Computed values

At the r²SCAN+U level, TlCoCl3 [P6_3/mmc] (remark: has imaginary modes; may be too low, without LO-TO splitting) shows a highest phonon frequency of 283 cm-1.
At the r²SCAN with HSE06 band edges level, a barium vacancy in BaZrO3 [I4/mcm] shows a transition level above valence band (+2/+1) of 0.32 eV and a transition level below conduction band (+2/+1) of 4.38 eV.
At the r²SCAN level, Hf3O3N2 [Cm] shows a strongest infrared line of 452 cm-1, a strongest infrared line's intensity of 3200 km/mol, a total infrared intensity of 11235 km/mol and a highest polar longitudinal frequency of 865 cm-1.
At the r²SCAN level, La2Cu3Ga4Al [P-4m2] shows a wavelength (dip in reflectance) of 480 nm and a reflectance (dip in reflectance) of 48 %.
At the r²SCAN level, Fe migration by the interstitial mechanism in BN (zinc-blende, charge 0, unpaired electrons: 2) (remark: this method missed its lab check) shows a migration barrier (in all three dimensions) of 1.19 eV.
At the r²SCAN level, LaBiAl2O6 [Imm2] shows a rms displacement at 298 K (Al, a) of 0.060 Å, a rms displacement at 298 K (Al, b) of 0.058 Å, a rms displacement at 298 K (Al, c) of 0.064 Å, a rms displacement at 298 K (O, a) of 0.081 Å, a rms displacement at 298 K (O, b) of 0.076 Å and a rms displacement at 298 K (O, c) of 0.079 Å.
At the r²SCAN+rVV10 level, ZrNb2Mo2 [Cmcm] shows a volume of 18 Å³/atom.
At the r²SCAN level, Fe6Si2B [P-62m] shows a largest atomic moment of 2.45 μB, a magnetisation of 1.61 T, a size of the spin polarisation at Fermi level of 47 % and a lead of parallel spins over the best other order of 61 meV per magnetic atom.